Simulation summary

Formula & Symmetry & Functional & Mean interband ε2 from 800 to 2500 nm \\
\hline
tetragonal Sc$_{3}$Pd$_{12}$Bi & P4/mmm & r²SCAN & 30 \\
tetragonal VWMo$_{2}$ & P4/mmm & r²SCAN & 31 \\